Calculated properties

We ran r2SCAN+rVV10 with HSE06 band edges on O_P in ordered In0.875Al0.125P [F-43m] (Wyck. 16e, frac. coords [0.88, 0.88, 0.88]) and found that its donor level (+1/0) above Ev is 1.19 eV, its donor level (+1/0) below Ec is 0.51 eV, its acceptor level (0/−1) above Ev is 1.51 eV and its acceptor level (0/−1) below Ec is 0.18 eV.
We ran r2SCAN with HSE06 band edges on N on S's site in Sr2ScGaS5 [Cmc21] (site 4a at 0 0.05 0.64) and found that its acceptor level (0/−1) above Ev is 0.91 eV and its acceptor level (0/−1) below Ec is 2.02 eV.
We ran HSE06 on O_i in alpha-quartz silica and found that its donor level (+1/0) above Ev is 1.12 eV, its donor level (+1/0) below Ec is 6.67 eV, its acceptor level (0/−1) above Ev is 4.13 eV, its acceptor level (0/−1) below Ec is 3.65 eV, its double acceptor level (−1/−2) above Ev is 4.56 eV and its double acceptor level (−1/−2) below Ec is 3.22 eV.
We ran r2SCAN+rVV10 with HSE06 band edges on V_Cl in Tb2SiCl2 [P-3m1] (remark: 4f levels left out) and found that its donor level (+1/0) above Ev is 0.18 eV and its donor level (+1/0) below Ec is 0.01 eV.
When C_Zr in ferroelectric orthorhombic zirconia is calculated with HSE06 (remark: further charges may be stable), the transition level (+4/+2) above Ev is 0.79 eV, the transition level (+4/+2) below Ec is 4.71 eV, the transition level (+2/0) above Ev is 0.97 eV, the transition level (+2/0) below Ec is 4.54 eV, the transition level (0/−2) above Ev is 4.25 eV and the transition level (0/−2) below Ec is 1.25 eV.
When the (O_i + Hf_Ga) complex in monoclinic gallium oxide is calculated with r²SCAN, the double donor level (+2/+1) above Ev is 0.02 eV and the transition level (+1/−1) above Ev is 1.54 eV.
When N_O in ordered Mg0.25Cd0.75O [Pmmm] (at (x, y, z) = (0, 0.5, 0.5), Wyckoff 1g) is calculated with HSE06, the donor level (+1/0) above Ev is 0.26 eV, the donor level (+1/0) below Ec is 1.03 eV, the acceptor level (0/−1) above Ev is 0.78 eV and the acceptor level (0/−1) below Ec is 0.51 eV.
When the (Se_S + F_S) complex in molybdenite (molybdenum disulfide) [P63/mmc] is calculated with r²SCAN (remark: F_S–Se_S(0) has its parts in two layers), the donor level (+1/0) above Ev is 0.43 eV.
We ran r2SCAN with HSE06 band edges on Cr_Ga in GaAl2As3 [Cc] and found that its donor level (+1/0) above Ev is 0.36 eV, its donor level (+1/0) below Ec is 1.71 eV, its acceptor level (0/−1) above Ev is 1.15 eV, its acceptor level (0/−1) below Ec is 0.93 eV, its double acceptor level (−1/−2) above Ev is 1.89 eV and its double acceptor level (−1/−2) below Ec is 0.19 eV.
We ran HSE06 on V on Ti's site in TiAs2O7 [C2/c] and found that its donor level (+1/0) above Ev is 1.60 eV, its donor level (+1/0) below Ec is 2.98 eV, its acceptor level (0/−1) above Ev is 2.98 eV and its acceptor level (0/−1) below Ec is 1.60 eV.
We ran r²SCAN on Y_Sn in amorphous zinc-tin-oxygen (20 at.% Zn, 20 at.% Sn and 60 at.% O) (mean of the individual site values) (remark: the same calculation in HSE06 failed its lab check; a learned potential made the glass) and found that its acceptor level (0/−1) above Ev is 0.20 eV.
When the (Zn_Al + C_N) complex in wurtzite aluminum nitride [P63mc] is calculated with PBE0 (remark: C_N–Zn_Al(+4) can rearrange into a lower defect; C_N–Zn_Al(+4) may not be converged; C_N–Zn_Al(+3) has rearranged away from the named sites), the transition level (+4/+3) above Ev is 1.23 eV.